{"formula": "Ti2Co3NiSi2Ge2", "sg": "C2, no. 5", "xc": "r2SCAN+rVV10", "cell volume [Å³]": 260.7, "number of atoms in the cell": 20}
{"formula": "CaCo2Si2", "sg": "I4/mmm, no. 139", "xc": "MACE-MPA-0 (machine-learned potential)", "unit cell volume (10 atoms) [Å³]": 150.8}
{"formula": "CuHg2GaTe4", "sg": "I-42m, no. 121", "xc": "LDA", "cell volume [Å³]": 479.9, "number of formula units Z": 2}
{"formula": "Cd3HgS2Se2", "sg": "P3m1, no. 156", "xc": "r2SCAN", "unit cell volume (8 atoms) [Å³]": 218.1, "volume per atom [Å³]": 27.26}
{"formula": "LiPSe2", "sg": "Cc, no. 9", "xc": "r2SCAN", "volume of the unit cell [Å³]": 350.7, "number of formula units Z": 4, "volume per atom [Å³]": 21.92}
{"formula": "lithium iodide (LiI)", "sg": "Fm-3m, no. 225", "xc": "PBEsol", "unit cell volume (Z = 4) [Å³]": 205.6, "volume per atom [Å³]": 25.70}
{"formula": "Nb2SeS2", "sg": "P-1, no. 2", "xc": "r2SCAN+rVV10", "unit-cell volume [Å³]": 194.3, "number of atoms in the cell": 10}
{"formula": "ordered MgSe0.5S0.5", "sg": "P4/mmm, no. 123", "xc": "PBE", "unit cell volume (4 atoms) [Å³]": 77.51}
{"formula": "Ti2PdNiSi4", "sg": "Pm, no. 6", "xc": "PET-OMat-S (machine-learned potential)", "unit cell volume (8 atoms) [Å³]": 115.5}
{"formula": "3R-Fe2Ga2S5", "xc": "r2SCAN", "unit cell volume (hexagonal axes, 27 atoms) [Å³]": 526.0}
{"formula": "La2CoSiO6", "sg": "P4/mmm", "xc": "PBEsol", "cell volume [Å³]": 107.3, "number of formula units Z": 1, "volume per atom [Å³]": 10.73}
{"formula": "BaAuSn", "sg": "P-6m2, no. 187", "xc": "HSE06", "cell volume [Å³]": 91.72, "number of formula units Z": 1}